{"formula": "AgCuCdSiTe4", "sg": "I-4", "xc": "r²SCAN+rVV10", "energy separation ΔE to the next valence band [eV]": 0.00}
{"formula": "post-perovskite CaSnO3", "xc": "r2SCAN", "energy separation ΔE to the next valence band [eV]": 0.00}
{"formula": "BaHgSnS4", "sg": "Pnn2", "xc": "r²SCAN+rVV10", "energy separation ΔE to the next valence band [eV]": 0.00}
{"formula": "Bi6O7Cl3F", "sg": "Pnma", "xc": "r2SCAN", "energy separation ΔE to the next valence band [eV]": 0.00}
{"formula": "KGaMo2O8", "sg": "C2/c", "xc": "r2SCAN", "energy separation ΔE to the next valence band [eV]": 0.00}
{"formula": "RbInAl2Cl8", "sg": "R-3", "xc": "r²SCAN+rVV10", "energy separation ΔE to the next valence band [eV]": 1.00}
{"formula": "Na2AcIO6", "sg": "P21/c", "xc": "r2SCAN", "energy separation ΔE to the next valence band [eV]": 0.00}
{"formula": "YBrF2", "sg": "R-3m", "xc": "r²SCAN+rVV10", "energy separation ΔE to the next valence band [eV]": 0.00}
{"formula": "Li2GaAlTe4", "sg": "I-4", "xc": "r²SCAN+rVV10", "energy separation ΔE to the next valence band [eV]": 0.12}
{"formula": "NaTl2PaBr8", "sg": "P2/m", "xc": "r²SCAN+rVV10", "energy separation ΔE to the next valence band [eV]": 0.25}
{"formula": "C16H12Cl4N2", "sg": "P21/c", "xc": "r²SCAN+rVV10", "energy separation ΔE to the next valence band [eV]": 0.00}
{"formula": "Cs2Rb3NaCl6", "sg": "C2/m", "xc": "r²SCAN+rVV10", "energy separation ΔE to the next valence band [eV]": 0.00}
{"formula": "C10H11NO3S", "sg": "P-1", "xc": "r²SCAN+rVV10", "energy separation ΔE to the next valence band [eV]": 0.01}
{"formula": "Ca4ZrN4", "sg": "P-1", "xc": "r2SCAN", "energy separation ΔE to the next valence band [eV]": 0.04}
{"formula": "C7H9N2O4P", "sg": "P-1", "xc": "r²SCAN+rVV10", "energy separation ΔE to the next valence band [eV]": 0.03}
{"formula": "K2MgBr2Cl2", "sg": "I4/mmm", "xc": "r²SCAN+rVV10", "energy separation ΔE to the next valence band [eV]": 0.00}
{"formula": "Rb3Sb2Br9", "sg": "P21/c", "xc": "r²SCAN+rVV10", "energy separation ΔE to the next valence band [eV]": 0.00}
{"formula": "MoO2(NO3)2", "sg": "P21/c", "xc": "r²SCAN+rVV10", "energy separation ΔE to the next valence band [eV]": 0.00}
{"formula": "CsBaPaS4", "sg": "I4mm", "xc": "r²SCAN+rVV10", "energy separation ΔE to the next valence band [eV]": 0.21}
{"formula": "Ba3ZrF10", "sg": "Cmcm", "xc": "r2SCAN", "energy separation ΔE to the next valence band [eV]": 0.00}
{"formula": "LaGaSe2", "sg": "Cm", "xc": "r²SCAN+rVV10", "energy separation ΔE to the next valence band [eV]": 0.38}
{"formula": "C11H12ClN3O", "sg": "P-1", "xc": "r²SCAN+rVV10", "energy separation ΔE to the next valence band [eV]": 0.03}
{"formula": "Sr3ZnTa2O9", "sg": "P-3m1", "xc": "r2SCAN", "energy separation ΔE to the next valence band [eV]": 0.00}
{"formula": "Cu2SO4", "sg": "Fddd", "xc": "r²SCAN+rVV10", "energy separation ΔE to the next valence band [eV]": 0.00}